Computed values

Formula & Space group & Method & Maximum atomic magnetic moment μ_max [μ_B] & Volume magnetization μ0M [T] & abs((N_↑ − N_↓)/(N_↑ + N_↓)) at EF [%] & Energy change from FM to the most stable non-FM ordering [meV per magnetic atom] \\
\hline
MnSb2Se5 & P21/m & r2SCAN+rVV10 & 4.24 & 0.00 & 0.00 & -18 \\